Calculated properties

1. Fe7As17 (space group C2/m): r2SCAN volume of the unit cell 781.0 Å³, number of formula units Z 2
2. NaBaAs (space group F-43m): SCAN+rVV10 unit cell volume 410.2 Å³, number of formula units Z 4